HSE06+D3 gives HfS2 (space group Pa-3) a unit-cell volume of 242.6 Å³ and a number of formula units Z of 4.
r2SCAN predicts that CuInP2Se6 (space group P31c, no. 159) has a volume of the conventional unit cell of 506.0 Å³, a number of atoms in the cell of 20 and a volume per atom of 25.30 Å³.
r2SCAN predicts that Cs9Pt3In5 (space group P-6m2, no. 187) has a unit-cell volume (17 atoms) of 1237 Å³.
WC predicts that ordered SrHf0.5Zr0.5O3 (space group P4/mmm, no. 123) has a unit cell volume (10 atoms) of 140.1 Å³.
r2SCAN gives La2LuYO6 (space group P21/c, no. 14) a conventional cell volume of 299.0 Å³ and a number of formula units Z of 2.
PBEsol gives LiPd2 (space group Fd-3m, no. 227) a unit cell volume (24 atoms) of 387.5 Å³ and a volume per atom of 16.15 Å³.
r2SCAN gives Ti2RuAl (space group Fm-3m, no. 225) a unit cell volume (Z = 4) of 242.2 Å³.
r2SCAN gives CaNi3P2 (space group C2/m) a cell volume V (36 atoms) of 482.0 Å³.
r2SCAN+U gives Fe5(PO4)4 (space group P-1, no. 2) a unit cell volume (25 atoms) of 304.8 Å³.
rigid-ion Morse (force field) predicts that Ba4Si3GeO12 (space group P1, no. 1) has a unit cell volume of 335.2 Å³ and a number of formula units Z of 1.
LDA gives tetragonal BiOCl (space group P4/nmm) a cell volume V (Z = 2) of 106.0 Å³.
PET-OMat-S (machine-learned potential) predicts that Ga2AlP3 (space group P-3m1, no. 164) has a conventional cell volume (Z = 1) of 101.6 Å³ and a volume per atom of 16.93 Å³.
PBEsol predicts that ordered RbMg0.5Zn0.5F3 (space group Fm-3m, no. 225) has a unit cell volume (40 atoms) of 544.2 Å³ and a volume per atom of 13.61 Å³.
PBE+D3(BJ) gives ZrS2 (space group Pa-3) a cell volume of 248.0 Å³ and a number of atoms in the cell of 12.
r2SCAN predicts that FeRh6Al (space group C2/m, no. 12) has a volume of the unit cell of 217.1 Å³ and a number of formula units Z of 2.
r2SCAN gives ZrTa2C2 (space group Immm, no. 71) a unit-cell volume (10 atoms) of 139.5 Å³.
r2SCAN gives ordered W0.125Mo0.875N (space group P3m1, no. 156) a conventional cell volume (16 atoms) of 160.9 Å³.
PBEsol predicts that AgAlSeTe (space group C2) has a unit cell volume of 430.5 Å³, a number of formula units Z of 4 and a volume per atom of 26.91 Å³.
PET-OMat-S (machine-learned potential) predicts that Cu3PSb (space group P-6m2, no. 187) has a volume of the conventional unit cell of 94.77 Å³ and a number of atoms in the cell of 5.
PBE gives Cu3Au-type Pt3Mn a unit cell volume (4 atoms) of 60.60 Å³.
SevenNet-0 (machine-learned potential) gives TiV2NbO8 (space group Pmmm, no. 47) a cell volume V of 134.0 Å³, a number of atoms in the cell of 12 and a volume per atom of 11.16 Å³.
PBEsol predicts that B4PAsSb2 (space group Cm) has a unit cell volume (16 atoms) of 241.0 Å³.
PET-OMAD-S (machine-learned potential) gives Ti3Si5C8 (space group P3m1, no. 156) a unit cell volume (16 atoms) of 181.0 Å³ and a volume per atom of 11.32 Å³.
r2SCAN+rVV10 predicts that LaNbO4 (space group P21/c) has a volume of the conventional unit cell (24 atoms) of 336.7 Å³ and a volume per atom of 14.03 Å³.